{"formula": "Hf4NbC5", "sg": "I4/m, No. 87", "xc": "r²SCAN", "elastic stiffness constant C11 [GPa]": 546, "elastic stiffness constant C12 [GPa]": 123, "elastic stiffness constant C13 [GPa]": 114, "elastic stiffness constant C33 [GPa]": 551, "elastic stiffness constant C44 [GPa]": 196, "elastic stiffness constant C66 [GPa]": 204}
{"formula": "CaSn2N2", "sg": "R-3m, No. 166", "xc": "r2SCAN+rVV10", "elastic stiffness constant C11 [GPa]": 173, "elastic stiffness constant C12 [GPa]": 45.7, "elastic stiffness constant C13 [GPa]": 15.2, "elastic stiffness constant C33 [GPa]": 37.5, "elastic stiffness constant C44 [GPa]": 8.2, "elastic stiffness constant C14 [GPa]": -4.2}
{"formula": "MnAl12", "sg": "Im-3, No. 204", "xc": "r²SCAN", "elastic stiffness constant C11 [GPa]": 166, "elastic stiffness constant C12 [GPa]": 39.7, "elastic stiffness constant C44 [GPa]": 66.4}
{"formula": "Y2AuGa8", "sg": "P4/mmm", "xc": "r²SCAN", "elastic stiffness constant C11 [GPa]": 133, "elastic stiffness constant C12 [GPa]": 35.4, "elastic stiffness constant C13 [GPa]": 57.6, "elastic stiffness constant C33 [GPa]": 127, "elastic stiffness constant C44 [GPa]": 27.3, "elastic stiffness constant C66 [GPa]": 30.4}
{"formula": "C7H4Ag2O6S", "sg": "P-1, No. 2", "xc": "r2SCAN+rVV10", "elastic stiffness constant C24 [GPa]": 0.1, "elastic stiffness constant C25 [GPa]": -2.2, "elastic stiffness constant C26 [GPa]": 3.2, "elastic stiffness constant C34 [GPa]": -6.3, "elastic stiffness constant C35 [GPa]": -16.6, "elastic stiffness constant C36 [GPa]": 5.1}
{"formula": "HoAgSe2", "sg": "P212121", "xc": "r²SCAN", "elastic stiffness constant C44 [GPa]": 29.5, "elastic stiffness constant C55 [GPa]": 29.0, "elastic stiffness constant C66 [GPa]": 23.3}
{"formula": "Fe3Co3Ge2", "sg": "Pmmm, No. 47", "xc": "r²SCAN", "elastic stiffness constant C11 [GPa]": 347, "elastic stiffness constant C12 [GPa]": 93.1, "elastic stiffness constant C13 [GPa]": 159, "elastic stiffness constant C22 [GPa]": 351, "elastic stiffness constant C23 [GPa]": 146, "elastic stiffness constant C33 [GPa]": 252}
{"formula": "SrMg2Ga6", "sg": "Immm", "xc": "r²SCAN", "elastic stiffness constant C44 [GPa]": 36.4, "elastic stiffness constant C55 [GPa]": 24.8, "elastic stiffness constant C66 [GPa]": 38.1}
{"formula": "Cs2K2TeO5", "sg": "P42/mnm, No. 136", "xc": "r²SCAN", "elastic stiffness constant C11 [GPa]": 58.0, "elastic stiffness constant C12 [GPa]": 25.4, "elastic stiffness constant C13 [GPa]": 28.0, "elastic stiffness constant C33 [GPa]": 97.4, "elastic stiffness constant C44 [GPa]": 21.6, "elastic stiffness constant C66 [GPa]": 9.9}
{"formula": "Li2Ti6O13", "sg": "C2/m, No. 12", "xc": "r²SCAN", "elastic stiffness constant C44 [GPa]": 59.3, "elastic stiffness constant C55 [GPa]": 52.7, "elastic stiffness constant C66 [GPa]": 8.1, "elastic stiffness constant C15 [GPa]": 10.9, "elastic stiffness constant C25 [GPa]": 3.9, "elastic stiffness constant C35 [GPa]": 18.3}
{"formula": "Ti2Ir3In2", "sg": "R-3m", "xc": "r²SCAN", "elastic stiffness constant C11 [GPa]": 281, "elastic stiffness constant C12 [GPa]": 121, "elastic stiffness constant C13 [GPa]": 127, "elastic stiffness constant C33 [GPa]": 240, "elastic stiffness constant C44 [GPa]": 69.6, "elastic stiffness constant C14 [GPa]": 8.3}
{"formula": "Rb2Cr2O7", "sg": "C2/c, No. 15", "xc": "r²SCAN", "elastic stiffness constant C44 [GPa]": 6.9, "elastic stiffness constant C55 [GPa]": 8.9, "elastic stiffness constant C66 [GPa]": 6.0, "elastic stiffness constant C15 [GPa]": -5.1, "elastic stiffness constant C25 [GPa]": -4.0, "elastic stiffness constant C35 [GPa]": 3.1}